PET-OMat-S (machine-learned potential) run on HgSnN2 (I-42d, #122) (remark: without LO-TO splitting) finished: ω_max(Γ) = 627 cm-1
PET-OMAD-S (machine-learned potential) run on ZrPd2Cd (Fm-3m, #225) (remark: without LO-TO splitting) finished: ω_max(Γ) = 170 cm-1
PBEsol run on Ti5Pd (Cmmm, #65), +3% strain along [100], no Poisson relaxation (remark: without LO-TO splitting) finished: ω_max(Γ) = 252 cm-1
rVV10 run on CaMgBiCl (R-3m, #166) (remark: without LO-TO splitting) finished: ω_max(Γ) = 240 cm-1
MACE-MPA-0 (machine-learned potential) run on ScCo2 (Fd-3m), on the lattice of UCo2 (remark: without LO-TO splitting) finished: ω_max(Γ) = 287 cm-1
r²SCAN+rVV10 run on Ba2Zn2Sb2O (P63/mmc) (remark: without LO-TO splitting) finished: ω_max(Γ) = 516 cm-1
HSE06 run on HfCdMg2 (P4/mmm, #123) (remark: without LO-TO splitting) finished: ω_max(Γ) = 275 cm-1
r²SCAN+U run on SrLaMo2O8 (I-4, #82) (remark: without LO-TO splitting) finished: ω_max(Γ) = 893 cm-1